First-principles data

Calculations on SrPd6Sn4 (space group P-6m2) with DFT-PBEsol yield a formation energy from the elements of -0.64 eV/atom.
With DFT-PBEsol, we obtain for Ba4TaNbO9 (space group P3c1) a formation energy from the elements of -2.96 eV/atom.
Calculations on Sc4CoIr2 (space group R-3m) with DFT-r2SCAN yield a formation energy from the elements of -0.75 eV/atom.
With LAK, we obtain for Ca3BeN2O (space group P4/mmm) a formation energy from the elements of -1.71 eV/atom.